DFT results

When Sn2Ge2Hf3SiO16 in Pmm2 is calculated with r²SCAN, the conventional cell volume is 265.4 Å³ and the number of atoms in the cell is 24. When TiAuIn in Cmcm is calculated with SevenNet-0 (machine-learned potential), the conventional cell volume is 222.2 Å³, the number of atoms in the cell is 12 and the volume per atom is 18.51 Å³. When TiPt3Al8 in C222 is calculated with GGA-PBEsol, the conventional cell volume is 395.5 Å³, the number of atoms in the cell is 24 and the volume per atom is 16.48 Å³. When Fe3Bi in P63/mmc is calculated with r²SCAN, the conventional cell volume (8 atoms) is 127.2 Å³. We ran PW91 on TaNbBi2 in Pc and found that its conventional cell volume is 187.8 Å³ and its number of formula units Z is 2. When Cd2Te3I2Br2 in P21/m is calculated with r2SCAN+D4, the conventional cell volume is 615.4 Å³ and the number of formula units Z is 2. When Au is calculated with GGA-PBE, the conventional cell volume is 71.68 Å³ and the number of atoms in the cell is 4. When LuCoSi in P4/nmm is calculated with GGA-PBEsol, the conventional cell volume (6 atoms) is 95.05 Å³. We ran GGA-PBE on zinc-blende BP and found that its conventional cell volume (Z = 4) is 93.97 Å³. When In2O3 in Pbcn is calculated with CHGNet 0.3.0 (machine-learned potential), the conventional cell volume is 256.4 Å³, the number of formula units Z is 4 and the volume per atom is 12.82 Å³. We ran EAM (force field) on TaW5 in P2/m and found that its conventional cell volume (Z = 1) is 96.87 Å³. When CeYRh4 in F-43m is calculated with r²SCAN, the conventional cell volume is 424.3 Å³ and the number of atoms in the cell is 24. We ran GGA-PBE on Ti3N2O3 in Cmc21 and found that its conventional cell volume is 374.4 Å³, its number of formula units Z is 4 and its volume per atom is 11.70 Å³. We ran r²SCAN on Rb2Au2I5Cl in Cm and found that its conventional cell volume (20 atoms) is 797.1 Å³ and its volume per atom is 39.85 Å³. When MnIr3Al2 in P-3m1 is calculated with MACE-MPA-0 (machine-learned potential), the conventional cell volume (6 atoms) is 83.04 Å³ and the volume per atom is 13.84 Å³. When rock-salt PbSe in Fm-3m is calculated with MACE-MPA-0 (machine-learned potential), the conventional cell volume is 241.7 Å³ and the number of atoms in the cell is 8. We ran GFN1-xTB (tight binding) on SbB5P6 in Cm and found that its conventional cell volume is 338.3 Å³, its number of formula units Z is 2 and its volume per atom is 14.10 Å³. We ran r²SCAN on V2WSi6 in C222 and found that its conventional cell volume is 230.6 Å³, its number of atoms in the cell is 18 and its volume per atom is 12.81 Å³. When YMgH6 in P4/mmm is calculated with r²SCAN, the conventional cell volume (8 atoms) is 60.48 Å³. We ran SevenNet-l3i5 (machine-learned potential) on WHf2VO8 in C222 and found that its conventional cell volume (Z = 2) is 325.5 Å³. When 1T-SnSe2 in P-3m1 is calculated with PET-MAD-S 1.6+D3(BJ) (machine-learned potential), the conventional cell volume (Z = 1) is 78.26 Å³. When Pb4Cd2Se3Te3 in Cm is calculated with r²SCAN, the conventional cell volume (24 atoms) is 715.6 Å³ and the volume per atom is 29.82 Å³. When Sr4Mg3Ag in P4/mmm is calculated with r²SCAN, the conventional cell volume (Z = 1) is 278.6 Å³. We ran SevenNet-l3i5 (machine-learned potential) on Ti3Ru5 in Im-3m and found that its conventional cell volume (16 atoms) is 232.8 Å³. When ZrFe4Pd in F-43m is calculated with MACE-MPA-0 (machine-learned potential), the conventional cell volume is 335.4 Å³ and the number of formula units Z is 4. We ran SCAN on CsGaF4 in I-4m2 and found that its conventional cell volume (12 atoms) is 232.6 Å³. When TaV3 in Fm-3m is calculated with PET-MAD-S 1.6 (machine-learned potential), the conventional cell volume (Z = 4) is 235.4 Å³ and the volume per atom is 14.71 Å³. When MgHgZnTe3 in C222 is calculated with GGA-PBEsol, the conventional cell volume is 764.5 Å³, the number of atoms in the cell is 24 and the volume per atom is 31.86 Å³. When Nb6SnSb in Pm-3 is calculated with r²SCAN, the conventional cell volume (8 atoms) is 148.3 Å³. We ran GGA-PBE on CoAg in R-3m and found that its conventional cell volume (hexagonal axes) is 87.32 Å³, its number of atoms in the cell is 6 and its volume per atom is 14.55 Å³. We ran PET-OMAD-S (machine-learned potential) on Mg2PtSi in P63/mmc and found that its conventional cell volume is 133.8 Å³, its number of formula units Z is 2 and its volume per atom is 16.72 Å³. When LiMn2CuAs2 in P4/nmm is calculated with r²SCAN, the conventional cell volume (Z = 2) is 204.6 Å³.